- Au4Mg2Rh in I4/mmm, No. 139: DFT-r2SCAN (remark: metallic, and in good metals electrons carry most of the heat) electronic contribution to the thermal conductivity at 300 K (Wiedemann–Franz law) 57 W/m·K, bulk modulus divided by modulus of rigidity 2.39, longitudinal wave speed cL 3.91 km s⁻¹, transverse acoustic velocity 2.02 km s⁻¹, mean sound velocity vm 2.27 km s⁻¹, T_Debye 257 K, κL,min 0.64 W/m·K
- η-CMo4Ni2: DFT-r2SCAN (remark: metallic, and in good metals electrons carry most of the heat) electronic contribution to the thermal conductivity at 300 K (Wiedemann–Franz law) 14 W/m·K, bulk modulus divided by modulus of rigidity 2.17, longitudinal wave speed cL 6.97 km s⁻¹, transverse acoustic velocity 3.72 km s⁻¹, mean sound velocity vm 4.16 km s⁻¹, T_Debye 531 K, κL,min 1.5 W/m·K
- TiTa2Pt in Ama2: DFT-r2SCAN (remark: metallic, and in good metals electrons carry most of the heat) electronic contribution to the thermal conductivity at 300 K (Wiedemann–Franz law) 25 W/m·K, bulk modulus divided by modulus of rigidity 1.89, longitudinal wave speed cL 5.01 km s⁻¹, transverse acoustic velocity 2.79 km s⁻¹, mean sound velocity vm 3.11 km s⁻¹, T_Debye 362 K, κL,min 0.90 W/m·K
- Ni2P2Sc in I4/mmm, No. 139: DFT-r2SCAN (remark: metallic, and in good metals electrons carry most of the heat) electronic contribution to the thermal conductivity at 300 K (Wiedemann–Franz law) 44 W/m·K, bulk modulus divided by modulus of rigidity 2.04, longitudinal wave speed cL 6.99 km s⁻¹, transverse acoustic velocity 3.81 km s⁻¹, mean sound velocity vm 4.25 km s⁻¹, T_Debye 539 K, κL,min 1.5 W/m·K